Simulation summary

P4ON6 (Pnnm)
functional: r2SCAN
shortest P–N bond length: 1.56 Å
shortest P–O bond length: 1.58 Å

C7H7BrN2S (P-1)
functional: r2SCAN+rVV10
electron effective mass along a direction 13° from [11−1]: 1.9 mₑ
electron effective mass m* along a direction tilted 22° from the reciprocal axis b*: 4.8 mₑ
mn* at 27° to the bc-plane normal: 22 mₑ

C12H12CuN2O6 (Cc)
functional: r2SCAN+rVV10
Néel transition temperature: 0.64 K
MFA critical temperature Tc: 0.88 K
Weiss constant θ: -0.59 K
energy span of the magnon dispersion: 0.53 meV

amorphous Hf0.7Si0.3O1.71N0.19/4H-SiC
functional: r2SCAN with hybrid band edges
remark: a learned potential made the glass; this method failed a lab check: barrier for electrons
ΔEc (Hf0.7Si0.3O1.71N0.19 relative to 4H-SiC): 1.22 eV

NaLiSrSiO4 (I-4), (001)-plane biaxial strain: -2%
functional: r2SCAN+D4
strain energy per atom: 4.781 meV atom⁻¹
average in-plane stress (σxx + σyy)/2 (tensile > 0): -3.211 GPa

MgGeSe2 (P-3m1)
functional: r2SCAN
Ge 4s PDOS per atom integrated over occupied states: 2.0
germanium 4s band centre (filled states only, valence band top at zero): -6.97 eV
Ge 4p PDOS per atom integrated over occupied states: 1.8
Se 4p PDOS per atom integrated over occupied states: 4.9
selenium 4p band centre (filled states only, valence band top at zero): -3.03 eV

amorphous zirconium bismuth titanium hafnium oxide (Zr0.58Bi0.19Ti0.16Hf0.07O1.905)
functional: r2SCAN+rVV10
remark: a learned potential made the glass
minimum thermal conductivity κ_min at 300 K from the Cahill model: 0.92 W/(m·K)
high-T Cahill-Watson-Pohl minimum thermal conductivity: 1.0 W/(m·K)
longitudinal sound velocity vl: 5.06 km/s
shear sound velocity: 2.64 km/s

ordered AuSe0.5S0.5 (Cm)
functional: r2SCAN+rVV10
C46: 4.3 GPa

LaGaSi (Pmma)
functional: r2SCAN
modulus of rigidity (G): 56.6 GPa
Young's modulus: 138 GPa
Poisson's ratio σ: 0.22
density: 5.81 g/cm3
bulk modulus (K): 79.2 GPa
universal elastic anisotropy index: 0.16

amorphous HfZrAlSiON (26.6 at.% Hf, 6.6 at.% Zr, 3.9 at.% Al, 2 at.% Si, 30.5 at.% O and 30.5 at.% N)
functional: r2SCAN+rVV10
remark: a learned potential made the glass
⟨Z*⟩ of Al: 2.99 e
⟨Z*⟩ of Hf: 4.80 e
⟨Z*⟩ of N: -3.24 e
⟨Z*⟩ of O: -2.63 e
⟨Z*⟩ of Si: 3.53 e
⟨Z*⟩ of Zr: 5.01 e

RbKPdH2 (I4mm)
functional: DD-r2SCANH
calculated bandgap: 2.16 eV

Ni2BeAl(210) slab (Fm-3m), non-spin-polarized
functional: r2SCAN
surface energy per unit area: 2.34 J m⁻²

Ni6GaGe2Sb (P3m1)
functional: r2SCAN
formation energy per atom: -0.26 eV per atom

orthorhombic Ru2Si (001)/rhombohedral yttrium oxyfluoride (0001)
functional: r2SCAN+rVV10 with HSE06 band edges
remark: this method failed a lab check: a barrier's change between two metals on one substrate
Ec − EF at the interface: 3.17 eV
EF − Ev at the interface: 3.48 eV

ZnAs2 (P2_1/c), electrons
functional: r2SCAN + spin-orbit coupling
remark: The undoped crystal's own electrons and holes change the coefficient by 10 μV/K or more up to 10¹⁸ per cm³ at 600 K and up to 10¹⁹ at 900 K, and the second set's often at heavier doping and lower temperature too. Those values hang on the gap, and on giving electrons and holes the same relaxation time. r2SCAN usually makes a gap too narrow. HSE06 gives these bands a gap of 0.91 eV
(S²σ/τ)_max at T = 300 K subject to abs(S) ≥ 100 μV/K: 1.8 ×10¹⁰ W/(m K² s)

Yb(OH)2Cl (Pnma)
functional: r2SCAN+rVV10
Nv at 300 K: 1.2e+20 per cm³
VB1–VB2 splitting in the spin channel of the VBM: 0.00 eV

CaIn2F8 (C2/m), missing F atom (v_F), Wyckoff position 4i (0.19, 0, 0.81)
functional: r2SCAN with HSE06 band edges
E_ZPL (hole capture, initial charge 0): 5.70 eV
reorganization energy for hole capture by the q = 0 defect: 2.01 eV
average vibrational quantum for hole capture by a center of charge 0: 42 meV
Huang–Rhys factor (lower bound) for hole capture in the 0 charge state: 47.4
classical energy barrier for hole capture by multiphonon emission at charge 0: 1.69 eV
PL peak position for radiative hole capture by the 0 charge state: 3.69 eV

Ba2MgB2S6 (R-3m)
functional: r2SCAN + spin-orbit coupling
valence-band spin splitting Δv: 0.00 meV
valence-band linear Rashba/Dresselhaus spin-splitting coefficient: 0.00 eV Å
spin splitting of the conduction band: 0.00 meV
conduction-band spin-splitting coefficient α: 0.00 eV Å

Ti3ZnAl2 (P4/mmm)
functional: PBEsol
lowest ω_opt(Γ) (< 0 if imaginary): 121.6 cm⁻¹
phonon-limited in-plane resistivity ρab at 300 K: 20.40 μΩ-cm
phonon-limited electrical resistivity ρc at 300 K: 53.70 μΩ-cm
total EPC strength λ: 0.387
electron mean free path (EMFP) at 300 K: 4.717 nm

In5GaSb6 (P3m1)
functional: PBEsol
lowest ω_opt(Γ) (< 0 if imaginary): 22.07 cm⁻¹
κl,avg (300 K): 7.954 W/(m·K)
basal-plane (⊥ c) lattice thermal conductivity at T = 300 K: 8.306 W/(m·K)
average lattice thermal conductivity of the isotopically pure crystal at 300 K: 7.995 W/(m·K)

Ni3Cu (C2/m)
functional: r2SCAN
real part of the relative permittivity at 633 nm: -13
Im(ε) at 633 nm: 18

Cu2ZnIn2S5 (Cm), antisite Zn on the In sublattice (Zn_In), 2a (0.8, 0, 0.82), allowed μi giving the lowest defect ΔHf
functional: r2SCAN with HSE06 band edges
formation energy ΔEf with the Fermi level at the center of the bandgap: -0.11 eV

RbLuO2 (R-3m), absolute temperature 600 K
functional: r2SCAN
κL along a: 4.9 W/(m·K)
lattice contribution to the b-axis thermal conductivity: 4.9 W/(m·K)
κL,c: 2.4 W/(m·K)

ZrSnO4 (Cmmm)
functional: Boltzmann equation in the hybrid HSE06
relative coherence contribution to the lattice thermal conductivity at 300 K (BTE, HSE06): 0.99 %
maximum-to-minimum directional phonon thermal conductivity ratio at 300 K from HSE06: 1.62
κL along the lowest-κL direction (HSE06, 300 K): 24.84 W/(m·K)
mode-averaged phonon linewidth normalized by frequency at 300 K with the HSE06 hybrid functional: 1.3 %
direction-averaged lattice thermal conductivity κ_lat at 300 K from the HSE06 phonon BTE: 30.45 W/(m·K)